DFT results

Q: What does DFT-r2SCAN give for BaZrV2O8 (C2/m)?
A: The elastic constant (C11) is 54.2 GPa, the elastic constant (C12) is 36.4 GPa, the elastic constant (C13) is 26.2 GPa, the elastic constant (C22) is 147 GPa, the elastic constant (C23) is 55.0 GPa and the elastic constant (C33) is 106 GPa.

Task: estimate the DFT-PBEsol result for CrFe2Ni5 (I4/mmm, no. 139) (remark: doubtful).
Answer: density of states within about 0.2 eV of the Fermi level 0.876 states/eV per atom, spin polarisation near the Fermi level -62.86 %, shear modulus (Hill average) 110.5 GPa, Young's modulus (Hill average) 282.6 GPa, elastic constant C11 378.3 GPa and elastic constant C12 77.36 GPa

Q: What does DFT-PBEsol give for ZrRuCo4 (F-43m, no. 216) (+1% isotropic strain within the (001) plane)?
A: The volume is 12.6 Å³/atom.

Q: What does DFT-r2SCAN give for TaAgAu(101) surface (P4/nmm, no. 129) (TaAg termination above 2 Au)?
A: The outer atoms move out from slab middle (Ag) is -0.04 Å and the outer atoms move out from slab middle (Ta) is -0.32 Å.